{"formula": "TeZn", "sg": "P63mc", "xc": "SevenNet-l3i5 (machine-learned potential)", "volume of the conventional unit cell (Z = 4) [Å³]": 237.0, "volume per atom [Å³]": 29.62}
{"formula": "ScZn2Ga2", "sg": "I4/mmm", "xc": "DFT-PBEsol", "volume of the conventional unit cell (Z = 2) [Å³]": 165.0}
{"formula": "Cl12Cs3In2Li2Rb", "sg": "R3m", "xc": "PET-MAD-S 1.6 (machine-learned potential)", "volume of the conventional unit cell (hexagonal axes) [Å³]": 1672, "number of formula units Z": 3}
{"formula": "AgBr", "sg": "P63/mmc", "xc": "DFT-r2SCAN", "volume of the conventional unit cell (Z = 2) [Å³]": 115.2}
{"formula": "B4NAs3", "sg": "Pmm2", "xc": "PET-OMat-S (machine-learned potential)", "volume of the conventional unit cell [Å³]": 94.43, "number of formula units Z": 1}
{"formula": "ClI2In3", "sg": "I4/mmm", "xc": "r2SCAN+rVV10", "volume of the conventional unit cell [Å³]": 452.4, "number of atoms in the cell": 12}
{"formula": "NaO12Re3Sr", "sg": "P63/m", "xc": "DFT-HSE06", "volume of the conventional unit cell (34 atoms) [Å³]": 604.9}
{"formula": "CuInO", "sg": "Cmme", "xc": "DFT-PBE", "volume of the conventional unit cell (Z = 4) [Å³]": 225.1}
{"formula": "LiS2Y", "sg": "P4/mmm", "xc": "DFT-r2SCAN", "volume of the conventional unit cell (4 atoms) [Å³]": 80.99}
{"formula": "F2KO2P", "sg": "Pnma", "xc": "DFT-r2SCAN", "volume of the conventional unit cell (24 atoms) [Å³]": 369.8}
{"formula": "C3Hf4P3Ti2", "sg": "C2/c", "xc": "DFT-r2SCAN", "volume of the conventional unit cell [Å³]": 688.8, "number of atoms in the cell": 48}
{"formula": "Au2Cd3Pt", "sg": "P4/mmm", "xc": "DFT-PBEsol", "volume of the conventional unit cell (Z = 1) [Å³]": 106.4}